Computed values

When MoInAuS4 (#147) is calculated with r²SCAN+rVV10, the conventional cell volume is 1375 Å³ and the number of atoms in the cell is 56. When Pt2La2Sb (#15) is calculated with DFT-r2SCAN, the conventional cell volume is 485.2 Å³ and the number of atoms in the cell is 20. We ran DFT (LDA) on Cd4Na4AsP3 (#215) and found that its conventional cell volume (12 atoms) is 249.2 Å³. When Nb2V2CN3 (#99) is calculated with DFT-HSE06, the conventional cell volume (8 atoms) is 77.73 Å³ and the volume per atom is 9.716 Å³. When PdTaGe (#189) is calculated with DFT-PBE, the conventional cell volume is 144.9 Å³ and the number of atoms in the cell is 9. When WNbCN (#156) is calculated with DFT-r2SCAN, the conventional cell volume (Z = 1) is 43.10 Å³. We ran DFT-PBE on VB3 (#166) and found that its conventional cell volume (hexagonal axes, Z = 6) is 187.7 Å³. When ZnNa2Br2I2 (#1) is calculated with DFT-HSE06, the conventional cell volume (7 atoms) is 275.9 Å³. When Zr3HfSe8 (#25) is calculated with DFT-PBEsol, the conventional cell volume is 278.2 Å³, the number of atoms in the cell is 12 and the volume per atom is 23.18 Å³. When Li2GeSe3 (Imm2) is calculated with DFT-PBEsol, the conventional cell volume is 277.7 Å³ and the number of atoms in the cell is 12. We ran DFT-r2SCAN on AcAsS (Pnma) and found that its conventional cell volume is 316.3 Å³ and its number of formula units Z is 4. When AlAg2BO4 (#82) is calculated with MACE-MPA-0 (machine-learned potential), the conventional cell volume is 180.7 Å³, the number of atoms in the cell is 16 and the volume per atom is 11.30 Å³.